{"formula": "C14H14Cl2N4Pb", "sg": "P2/c, #13", "xc": "r²SCAN+rVV10 shifted to the HSE06 gap", "zero-frequency electronic refractive index": 1.87, "optical permittivity ε_opt": 3.49, "optical constant n at 589 nm": 1.96, "birefringence Δn at long wavelengths": 0.262, "birefringence value (Δn) at λ = 589 nm": 0.353, "reciprocal dispersive power": 9.7}
{"formula": "C12H8CoN10", "sg": "C2/m, #12", "xc": "r²SCAN+rVV10 shifted to the HSE06 gap", "zero-frequency electronic refractive index": 1.77, "optical permittivity ε_opt": 3.14, "optical constant n at 589 nm": 1.82, "birefringence Δn at long wavelengths": 0.098, "birefringence value (Δn) at λ = 589 nm": 0.133, "reciprocal dispersive power": 22}